Computed values

Crystal	Symmetry	Functional	Result
PbSn5Se6	C2/m	r2SCAN	volume of the conventional unit cell (Z = 2) 661.7 Å³; volume per atom 27.57 Å³
monoclinic Be2Zn2Te3S	Pm	SG4	volume of the conventional unit cell (8 atoms) 179.1 Å³
trigonal Cd4Hg2STe5	P3m1	TM	volume of the conventional unit cell 395.4 Å³; number of atoms in the cell 12
trigonal Co2Pd	P-3m1	MEAM (force field)	volume of the conventional unit cell 37.37 Å³; number of atoms in the cell 3
rhombohedral Mg2Cd3SeTe4	R3m	PET-MAD-S 1.6 (machine-learned potential)	volume of the conventional unit cell (hexagonal axes) 996.3 Å³; number of formula units Z 3; volume per atom 33.21 Å³
orthorhombic Pd2PtAg	Cmmm	r2SCAN	volume of the conventional unit cell (Z = 2) 123.5 Å³; volume per atom 15.44 Å³
tetragonal CuPtS2	P-4m2	r²SCAN+rVV10	volume of the conventional unit cell 425.3 Å³; number of atoms in the cell 24
orthorhombic TiNbO4	Cmmm	PBEsol	volume of the conventional unit cell 132.1 Å³; number of atoms in the cell 12
tetragonal Sr3SiO5 (tristrontium silicate)	I4/mcm	r2SCAN	volume of the conventional unit cell 510.1 Å³; number of formula units Z 4
orthorhombic ZrHf2O6	C222	PBEsol	volume of the conventional unit cell 442.5 Å³; number of atoms in the cell 18; volume per atom 24.58 Å³
monoclinic Au6ZnSb	C2/m	r2SCAN	volume of the conventional unit cell 296.5 Å³; number of atoms in the cell 16
trigonal WRe2S5Te	P3m1	HSE06+D3(BJ)	volume of the conventional unit cell (Z = 1) 157.0 Å³